DFT results

Compound; Symmetry; System; Functional; Alloy mixing energy E_mix [meV atom⁻¹]; Regular-solution interaction parameter [eV per shared site]; Mass density [g/cm³]; Excess volume over the linear Vegard interpolation between end members [%]
PbSe0.244S0.756; Fm-3m; random alloy; r2SCAN+rVV10; 4.3; 0.046; 7.74; 0.1